Formula & Symmetry & Functional & Remark & Result \\
\hline
post-perovskite calcium iridate & - & vdW-DF-cx & in its own antiferromagnetic order & net moment 0.00 μB/formula unit \\
V11Mn8Al5 & C2/m & r²SCAN & - & net moment 15.19 μB/formula unit \\
InSe & P-3m1 & r²SCAN & - & total magnetic moment 0.00 μB/formula unit \\
MnFePtNi & P4mm & WC & not the ground state & total magnetic moment per formula unit 7.99 μB \\